BaVO3 (Pm-3m); GGA-PBE; volume of the unit cell 63.16 Å³; number of formula units Z 1
Zr4AuCu (I422); GGA-PBEsol; volume of the unit cell 234.1 Å³; number of atoms in the cell 12
ZnScPdNi (F-43m); HSE; volume of the unit cell 239.2 Å³; number of formula units Z 4
CaPdRuGe2 (I-4m2); optB86b-vdW; volume of the unit cell (10 atoms) 183.0 Å³